First-principles data

SevenNet-0 (machine-learned potential) predicts that Hf3VCo4Si4 [Pm] has a volume of the unit cell of 166.4 Å³ and a number of atoms in the cell of 12.
DFT-HSE06 gives YScAg4 [C2/m] a volume of the unit cell (12 atoms) of 242.6 Å³.
DFT-HSE06 predicts that Ga4SnSb2Te [I-42m] has a volume of the unit cell of 471.5 Å³ and a number of formula units Z of 2.
DFT-HSE06 predicts that Rb2Ga2SiGe [P-6m2] has a volume of the unit cell of 179.6 Å³ and a number of formula units Z of 1.
DFT-r2SCAN predicts that RuB144O23 [P3m1] has a volume of the unit cell (168 atoms) of 1235 Å³ and a volume per atom of 7.350 Å³.
rev-vdW-DF2 predicts that Zr2N3H2 [R-3m] has a volume of the unit cell (hexagonal axes) of 219.4 Å³ and a number of formula units Z of 3.
PET-OMAD-S+D3(BJ) (machine-learned potential) gives GeHf5N8 [Pm] a volume of the unit cell of 207.1 Å³, a number of formula units Z of 1 and a volume per atom of 14.79 Å³.
DFT-PBEsol gives LiNCO [R3m] a volume of the unit cell (hexagonal axes) of 129.2 Å³ and a number of atoms in the cell of 12.
DFT-PBEsol predicts that Hf3NbC2Si2 [P3m1] has a volume of the unit cell of 118.3 Å³ and a number of formula units Z of 1.
r²SCAN+U predicts that CaNiMoO4(O2) [P2_12_12_1] has a volume of the unit cell (36 atoms) of 444.2 Å³ and a volume per atom of 12.34 Å³.
DFT-r2SCAN predicts that Hf6VMoSi4 [C2/m] has a volume of the unit cell (Z = 2) of 414.8 Å³.
vdW-DF-cx predicts that CoAgSn8 [C222] has a volume of the unit cell (Z = 2) of 485.1 Å³.
PET-OMAD-S (machine-learned potential) predicts that antiperovskite Sc3InC has a volume of the unit cell of 91.26 Å³ and a number of atoms in the cell of 5.
DFT-PBEsol predicts that Nb2O5 [I4/mmm] has a volume of the unit cell (14 atoms) of 262.3 Å³.
DFT (LDA) predicts that RbCl [R3m] has a volume of the unit cell (hexagonal axes, 12 atoms) of 387.1 Å³.
DFT-PBEsol gives wurtzite-stannite Cu2ZnSnS4 a volume of the unit cell (16 atoms) of 311.8 Å³.
rSCAN predicts that Si2GeC [P-4m2] has a volume of the unit cell (4 atoms) of 60.46 Å³.
DFT-PBEsol gives Ti5WRu4 [P4/mmm] a volume of the unit cell of 144.1 Å³ and a number of atoms in the cell of 10.
PET-OMAD-S (machine-learned potential) gives WO3 [P21/c] a volume of the unit cell of 218.9 Å³ and a number of atoms in the cell of 16.
PET-OMat-S (machine-learned potential) predicts that Mg2Hg2Zn3Te7 [R3m] has a volume of the unit cell (hexagonal axes) of 1388 Å³ and a number of atoms in the cell of 42.
DFT (LDA) predicts that Mn [R-3m] has a volume of the unit cell (hexagonal axes, 9 atoms) of 90.90 Å³.
DFT-PBEsol predicts that Pt3Cu4Pb [P-1] has a volume of the unit cell of 114.4 Å³, a number of formula units Z of 1 and a volume per atom of 14.30 Å³.
r²SCAN+rVV10 predicts that TaReO6 [R3] has a volume of the unit cell (hexagonal axes) of 309.8 Å³, a number of formula units Z of 3 and a volume per atom of 12.91 Å³.
DFT-PBEsol gives In2Al5P3As4 [R3m] a volume of the unit cell (hexagonal axes, Z = 3) of 975.8 Å³.
SevenNet-0 (machine-learned potential) gives Ga5P4As [I-4m2] a volume of the unit cell of 426.7 Å³ and a number of formula units Z of 2.
DFT-HSE06 predicts that CaZrCo2 [P4/mmm] (remark: doubtful) has a volume of the unit cell (4 atoms) of 78.89 Å³ and a volume per atom of 19.72 Å³.
PET-OMAD-S (machine-learned potential) gives Hf4PtGa [I422] a volume of the unit cell of 229.9 Å³, a number of atoms in the cell of 12 and a volume per atom of 19.15 Å³.
DFT-r2SCAN gives Co7Ir3 [Amm2] a volume of the unit cell (Z = 2) of 241.8 Å³.
HISS gives Ta3VCo2 [Fmm2] a volume of the unit cell of 347.1 Å³, a number of atoms in the cell of 24 and a volume per atom of 14.46 Å³.
r²SCAN+rVV10 gives PdPt3Th2Se8 [P-1] a volume of the unit cell of 318.9 Å³, a number of formula units Z of 1 and a volume per atom of 22.78 Å³.
r²SCAN+SOC predicts that ZrTi3 [Cmcm] has a volume of the unit cell of 301.9 Å³, a number of formula units Z of 4 and a volume per atom of 18.87 Å³.
DFT-r2SCAN predicts that CdZnSe2 [Pmn2_1] has a volume of the unit cell of 203.7 Å³ and a number of formula units Z of 2.